{"compound": "fluorite CdF₂", "method": "AM05", "unit-cell volume (Z = 4) [Å³]": 157.9, "volume per atom [Å³]": 13.16}
{"compound": "SiP", "space_group": "R-3m", "method": "rVV10", "unit cell volume (hexagonal axes, Z = 6) [Å³]": 251.5, "volume per atom [Å³]": 20.96}
{"compound": "CsAgTe", "space_group": "P4/nmm", "method": "r2SCAN+rVV10", "cell volume (Z = 2) [Å³]": 208.8}
{"compound": "lanthanum scandium telluride LaScTe", "space_group": "P4/nmm", "method": "DFT-r2SCAN", "unit cell volume [Å³]": 168.7, "number of atoms in the cell": 6, "volume per atom [Å³]": 28.12}
{"compound": "bismuth tantalum oxide BiTaO₄", "space_group": "C2/c", "method": "r2SCAN+rVV10", "cell volume V (24 atoms) [Å³]": 328.8}
{"compound": "strontium zirconium hafnium oxide Sr₃Zr₂HfO₉", "space_group": "P4/mmm", "method": "SevenNet-l3i5 (machine-learned potential)", "unit cell volume (Z = 1) [Å³]": 218.9}
{"compound": "SrCaTi2O6", "space_group": "P4/mmm", "method": "SevenNet-0+D3(BJ) (machine-learned potential)", "unit cell volume (10 atoms) [Å³]": 117.8}
{"compound": "AlInPBi", "space_group": "Pmm2", "method": "PET-MAD-S 1.6 (machine-learned potential)", "unit cell volume [Å³]": 113.9, "number of atoms in the cell": 4}